First-principles data

compound & symmetry & functional & nearest neighbours (In–P) [Å] & nearest neighbours (Mg–P) [Å] & nearest neighbours (Ba–P) [Å] \\
\hline
Ba2MgIn2P4 & C2/m & r2SCAN+rVV10 & 2.50 & 2.73 & 3.31 \\